Computed values

Calculations on Li4PtIn (P6/mmm) with DFT-r2SCAN yield a cell volume V (6 atoms) of 92.70 Å³ and a volume per atom of 15.45 Å³.

With DFT-r2SCAN, we obtain for MgRuNbO6 (P4_2nm) a unit cell volume (Z = 2) of 199.3 Å³ and a volume per atom of 11.07 Å³.

With MACE-MPA-0 (machine-learned potential), we obtain for Mn2IrCo2PdGa2 (P-4m2) a cell volume (Z = 1) of 106.5 Å³.

With WC, we obtain for PbGe3 (P-4m2) a cell volume of 108.1 Å³ and a number of formula units Z of 1.

Calculations on Be2Hg2ZnTe5 (I-4m2) with MACE-MPA-0 (machine-learned potential) yield a unit-cell volume (20 atoms) of 586.8 Å³.

Calculations on Al2AsP (I-42d) with HSE06+D3 yield a volume of the conventional unit cell (16 atoms) of 335.2 Å³.

With DFT-PBEsol, we obtain for Sc2Si2O7 (P21/c) a cell volume of 250.4 Å³ and a number of formula units Z of 2.

With PET-MAD-S 1.6+D3(BJ) (machine-learned potential), we obtain for selenium (P3_121) (remark: doubtful: it relaxed to a cell whose proportions differ from the given one's by over 8%) a unit cell volume (3 atoms) of 82.76 Å³ and a volume per atom of 27.59 Å³.

Calculations on La2InGe (Fm-3m) with DFT (LDA) yield a unit-cell volume of 433.2 Å³ and a number of formula units Z of 4.

With BEEF-vdW, we obtain for β-silicon nitride a conventional cell volume of 147.9 Å³ and a number of atoms in the cell of 14.

Calculations on MgTaRu2 (Fm-3m) with PET-OMAD-S (machine-learned potential) yield a unit-cell volume (16 atoms) of 236.8 Å³.

Calculations on Mn3O2F4 (Pmn21) with DFT-PBE yield a conventional cell volume (18 atoms) of 213.2 Å³.

Calculations on CaMgPCl (R-3m) with rVV10 yield a unit-cell volume (hexagonal axes) of 569.2 Å³ and a number of atoms in the cell of 24.

Calculations on CsZn4Bi3 (P4/mmm) with DFT-r2SCAN yield a unit cell volume of 239.2 Å³ and a number of atoms in the cell of 8.

Calculations on Cs3Rb3MgF8 (R-3m) with DFT-r2SCAN yield a unit-cell volume (hexagonal axes, Z = 3) of 1069 Å³.

With DFT-r2SCAN, we obtain for cesium hexafluorobromate (R-3) a cell volume (hexagonal axes, Z = 3) of 430.8 Å³ and a volume per atom of 17.95 Å³.